formula; symmetry; method; optimal orientation-averaged p-type S²σ from a model fitted to full e-ph matrix elements [μW/(cm K²)]
ZnBeTe2; P-4m2; a model fitted to full electron-phonon transport (PBEsol, on bands fitted to HSE06's, with spin-orbit coupling); 9.0
ilmenite sodium metaantimonate; R-3; a model fitted to full electron-phonon transport (PBEsol, on bands fitted to HSE06's); 3.9
stibnite Sb2S3; Pnma; a model fitted to full electron-phonon transport (PBEsol, on bands fitted to HSE06's, with spin-orbit coupling); 2.8